DFT results

DFT-PBEsol predicts that LiZnAsO4 in I-4, #82 has a lowest optical phonon at the zone centre (negative if imaginary) of 158.7 cm⁻¹, a mean electronic relative permittivity of 3.066, a long-wavelength refractive index (mean over directions) of 1.751 and a birefringence (extraordinary less ordinary index) of 0.044. r2SCAN+rVV10 gives the Pb(111)/TiO2(101) (rutile type) interface a spacing of 2.56 Å. r2SCAN+rVV10 gives InRh3S6 in I41/amd, #141 a magnetic moment of 0.0 μB per atom. DFT-r2SCAN predicts that Yb2Ni12P7 in P-6, #174 has a states at the Fermi level of 0.76 per eV per atom. r2SCAN+rVV10 and r2SCAN gives In4Te3 in Pnnm, #58 a mean electronic permittivity of 17.01. DFT-r2SCAN gives Ni5Sn in C2/m, #12 an elastic constant (C44) of 100 GPa, an elastic constant (C55) of 63.6 GPa, an elastic constant (C66) of 105 GPa, an elastic constant (C15) of 36.2 GPa, an elastic constant (C25) of -4.0 GPa and an elastic constant (C35) of -22.6 GPa. DFT-r2SCAN gives CaZn2 in Imma, #74 a superconducting temperature at other mu star (0.10) of 0.37 K and a superconducting temperature at other mu star (0.16) of 0.00 K. DFT-r2SCAN gives Ba3SrSn2 in Ibam a shear modulus of 11.6 GPa, a Young's modulus of 29.2 GPa, a Poisson ratio of 0.25, a density of 4.59 g/cm³, a hydrostatic bulk modulus of 18.8 GPa and a universal anisotropy index of 0.44. Experimentally, TlCl (Pm-3m) has a C44 of 7.69 GPa (single crystal). revTPSS predicts that CsCl-type TlCl has an elastic constant C33 of 44.8 GPa, an elastic constant C44 of 11.8 GPa and an elastic constant C66 of 11.8 GPa. DFT-HSE06 predicts that Na2V3Br8 in R-3m has a theoretical least direct gap of 4.01 eV. r2SCAN+rVV10 predicts that Cs6K3GaSb4 in P63/mmc has an electron effective mass of 0.61 electron masses. DFT-r2SCAN predicts that Cu2ZrSn in P63/mmc has a shear modulus of 55.0 GPa, a Young's modulus of 144 GPa, a Poisson ratio of 0.31, a density of 8.31 g/cm³, a hydrostatic bulk modulus of 126 GPa and a universal anisotropy index of 0.36.